Computed values

| Compound | Space group | Functional | Lowest ω_opt(Γ) (< 0 if imaginary) [1/cm] |
|---|---|---|---|
| trigonal scandium germanide (Sc2Ge) | P-3m1 | HSE06+D3(BJ) | 184.3 |
| orthorhombic NbPt intermetallic | Pmma | DFT-PBEsol | 89.71 |
| rhombohedral Y2ZnNi3 intermetallic | R-3m | DFT-r2SCAN | 52.20 |
| tetragonal bismuth niobium oxide (BiNbO4) | I4_1/a | PET-MAD-S 1.6 (machine-learned potential) | 65.80 |